According to PBEsol, Ba$_2$Mg$_6$In (space group P-3m1, No. 164) has a lowest zone-center optical phonon frequency (negative if imaginary) of 56.42 cm-1, a spectral reflectance at 589 nm of 69.27 %, a real part of the complex refractive index at 589 nm of 1.735, an optical constant k at λ = 589 nm of 3.886, a real part of the complex refractive index at 193 nm of 0.309 and an optical constant k at λ = 193 nm of 1.323.
According to r2SCAN, KInO$_2$ (space group P6$_3$/mmc, No. 194) has a lowest zone-center optical phonon frequency (negative if imaginary) of 54.77 cm-1, a Tr(κ$_L$)/3 at 300 K of 10.15 W m-1 K-1, a κ$_{ph}$(300 K) perpendicular to the c axis of 12.35 W m-1 K-1 and a directionally averaged lattice thermal conductivity at 300 K without isotope scattering of 10.23 W m-1 K-1.